First-principles data

Task: estimate the DFT (PBE) result for Pd8RhAs in Cmcm.
Answer: net magnetic moment 0.00 μB/formula unit

Q: What does DFT (r2SCAN) give for Cr3O5HF in Cm (remark: the magnetic order is undecided)?
A: The magnetic moment is 8.0 μB per formula unit.

Task: estimate the r²SCAN+rVV10 result for VCrP2Se8 in C2 (remark: another spin order may be lower).
Answer: magnetic moment per formula unit 5.00 μB

Q: What does DFT (r2SCAN) give for gamma′-Fe4N?
A: The magnetic moment is 10.9 μB per formula unit.

Task: estimate the hybrid DFT (HSE06) result for wurtz-kesterite ZnCu2SiS4.
Answer: net magnetic moment per f.u. 0.00 μ_B

Task: estimate the HSE06+D3(BJ) result for ZrVSnSe6 in Cm (remark: another spin order may be lower).
Answer: total magnetic moment 1.13 μB per formula unit

Task: estimate the PBEsol+SOC result for In2Pd4SmMg in R-3m (remark: another spin order may be lower).
Answer: magnetic moment 5.59 μB/formula unit

Task: estimate the hybrid DFT (HSE06) result for Ag2CaO2 in P41212.
Answer: net magnetic moment 0.00 μB/formula unit